## lead sulfide (111) [Cmcm], PbS-terminated, with PbS beneath
r2SCAN+rVV10 results
azimuthally averaged tensile surface stress: 0.0 N/m

## ZrSb [Cmcm], (010) surface, ending in Sb over 2 Sb
r2SCAN meta-GGA results
azimuthally averaged tensile surface stress: 1.9 N/m

## SrAu$_{3}$In$_{3}$ (010) [Pmmn], terminated by half a layer of SrAuIn, with In beneath
r2SCAN meta-GGA results
azimuthally averaged tensile surface stress: 0.7 N/m

## Gd$_{2}$CCl (10-14) [R-3m], Gd-terminated, with CCl beneath
r2SCAN meta-GGA results
azimuthally averaged tensile surface stress: 1.3 N/m

## AuGaO$_{2}$ (11-20) [R-3m], AuGaO$_{2}$-terminated, with AuGaO$_{2}$ beneath
r2SCAN meta-GGA results
azimuthally averaged tensile surface stress: 1.6 N/m

## YPt$_{3}$P (100) [P4mm], terminated by half a layer of YPt, with Pt$_{2}$P beneath
r2SCAN meta-GGA results
azimuthally averaged tensile surface stress: 1.9 N/m

## Ba$_{2}$Pd$_{5}$Ge$_{4}$ (010) [Cmce], Pd-terminated, with Ba beneath
r2SCAN meta-GGA results
azimuthally averaged tensile surface stress: 0.6 N/m

## TiCuIn (110) [Cmcm], In-terminated, with Cu beneath
r2SCAN meta-GGA results
azimuthally averaged tensile surface stress: 1.6 N/m

## A15 V$_{3}$Pt (100) [Pm-3n], terminated by half a layer of V, with V$_{2}$Pt beneath
r2SCAN meta-GGA results
azimuthally averaged tensile surface stress: 2.0 N/m

## ZrAu$_{3}$ (010) [Pmmn], terminated by half a layer of ZrAu, with 2 Au beneath
r2SCAN meta-GGA results
azimuthally averaged tensile surface stress: 1.0 N/m

## SnGe$_{3}$Te$_{4}$ (110) [Pmn2$_{1}$], terminated by half a layer of Te, with Ge beneath
r2SCAN+rVV10 results
azimuthally averaged tensile surface stress: 0.0 N/m

## Co2C [Pnnm], (010) surface, ending in Co over C
r2SCAN meta-GGA results
azimuthally averaged tensile surface stress: 1.9 N/m

## rock salt zirconium carbide (100) [Fm-3m], ZrC-terminated, with ZrC beneath
r2SCAN meta-GGA results
azimuthally averaged tensile surface stress: 2.9 N/m

## D019 Fe$_{3}$Sn (0001) [P6$_{3}$/mmc], Fe$_{3}$Sn-terminated, with Fe$_{3}$Sn beneath
r2SCAN meta-GGA results
azimuthally averaged tensile surface stress: 3.1 N/m

## (110) YMn4Al8 surface [I4/mmm], half a plane of Mn termination above 2 Al
r2SCAN meta-GGA results
azimuthally averaged tensile surface stress: 0.9 N/m

## Ni3Cu [P4/mmm], (100) surface, ending in half a plane of NiCu over 2 Ni
r2SCAN meta-GGA results
azimuthally averaged tensile surface stress: 1.6 N/m

## GdIn$_{3}$ (111) [Pm-3m], GdIn$_{3}$-terminated, with GdIn$_{3}$ beneath
r2SCAN meta-GGA results
azimuthally averaged tensile surface stress: 1.4 N/m

## Sc$_{6}$SiS$_{5}$ (10-1) [C2/m], Sc$_{6}$SiS$_{5}$-terminated, with Sc$_{6}$SiS$_{5}$ beneath
r2SCAN meta-GGA results
azimuthally averaged tensile surface stress: 1.7 N/m

## YCoIn$_{5}$ (100) [P4/mmm], terminated by half a layer of In, with YCoIn$_{2}$ beneath
r2SCAN meta-GGA results
azimuthally averaged tensile surface stress: 1.9 N/m

## (110) NdFe4Al8 surface [I4/mmm], half a plane of NdFe2 termination above 2 Al
r2SCAN meta-GGA results
azimuthally averaged tensile surface stress: 0.7 N/m

## Ca$_{3}$Pd$_{2}$ (11-26) [R-3], Ca$_{3}$Pd-terminated, with Ca$_{3}$Pd$_{4}$ beneath
r2SCAN meta-GGA results
azimuthally averaged tensile surface stress: 0.5 N/m

## Ca$_{4}$Mg$_{3}$Ag (100) [P4/mmm], terminated by half a layer of Ca, with Mg$_{3}$Ag beneath
r2SCAN meta-GGA results
azimuthally averaged tensile surface stress: 0.6 N/m

## Sb [Pm-3m], (110) surface, ending in half a plane of Sb over Sb
r2SCAN+rVV10 results
azimuthally averaged tensile surface stress: 0.3 N/m

## Pd$_{3}$In$_{7}$ (100) [Im-3m], terminated by half a layer of In, with 4 In beneath
r2SCAN meta-GGA results
azimuthally averaged tensile surface stress: 0.4 N/m